Simulation summary

In(TeO3)F (P21/c) by r²SCAN+rVV10 -> average frequency weighted by the In partial VDOS 169 cm^-1, average frequency weighted by the Te partial VDOS 187 cm^-1, average frequency weighted by the O partial VDOS 445 cm^-1, average frequency weighted by the F partial VDOS 242 cm^-1
Ba₃Al₂Sb₄ (Pnma, #62) by r²SCAN+rVV10 -> hull distance 3 meV atom⁻¹, energy of cohesion 3.76 eV per atom, density 5.09 g/cm3, ΔEf with SOC -0.947 eV per atom